monoclinic Al1 Bi1 O3 in C2/m / MACE-MPA-0 (machine-learned potential) / volume of the conventional unit cell: 253.5 Å³ / number of formula units Z: 4
tetragonal Mo1 O12 W3 in I4mm / RPBE / volume of the conventional unit cell (32 atoms): 481.3 Å³ / volume per atom: 15.04 Å³
tetragonal Al4 Mn1 Ni1 in I4/mmm / PBE / volume of the conventional unit cell (12 atoms): 185.3 Å³ / volume per atom: 15.44 Å³
triclinic Ag7 Cd4 Ge4 Ni1 S16 in P1 / r2SCANh / volume of the conventional unit cell: 720.3 Å³ / number of atoms in the cell: 32
hexagonal MoN₂ (molybdenum dinitride) in P6̄m2 / r2SCAN / volume of the conventional unit cell: 28.45 Å³ / number of atoms in the cell: 3 / volume per atom: 9.484 Å³
clathrate-I Ge₁₅P₈Te₄ / PBEsol / volume of the conventional unit cell: 1100 Å³ / number of formula units Z: 2
orthorhombic Br1 I3 Pd1 Rb2 in Amm2 / r2SCAN+rVV10 / volume of the conventional unit cell: 582.1 Å³ / number of atoms in the cell: 14 / volume per atom: 41.58 Å³
1T-platinum(IV) sulfide in P3̄m1 / vdW-DF-cx (remark: doubtful: it relaxed to a cell whose proportions differ from the given one's by over 8%) / volume of the conventional unit cell (Z = 1): 51.96 Å³
tetragonal Mg2 Sn2 Sr1 in P4/nmm / r2SCAN+rVV10 / volume of the conventional unit cell (Z = 2): 276.1 Å³
hexagonal B2 Pr1 Rh2 Ru1 in P6₂22 / r2SCAN+rVV10 / volume of the conventional unit cell (Z = 3): 240.3 Å³ / volume per atom: 13.35 Å³
orthorhombic Al1 Bi2 Ga1 in Aem2 / PBEsol / volume of the conventional unit cell: 1020 Å³ / number of formula units Z: 8
hexagonal B2 Co3 Tb1 in P6/mmm / r2SCAN+rVV10 / volume of the conventional unit cell: 64.02 Å³ / number of atoms in the cell: 6
cubic NbP (niobium monophosphide) in Fm3̄m / LDA / volume of the conventional unit cell (8 atoms): 124.2 Å³ / volume per atom: 15.52 Å³
triclinic Ca1 O7 P2 V1 in P1̄ / r2SCAN+U / volume of the conventional unit cell (Z = 2): 256.3 Å³
orthorhombic Pt3 Ru1 in Pmmm / r2SCAN / volume of the conventional unit cell (Z = 1): 59.46 Å³ / volume per atom: 14.86 Å³
orthorhombic Fe1 Ge1 Ho1 in Pnma / PBE / volume of the conventional unit cell (12 atoms): 214.3 Å³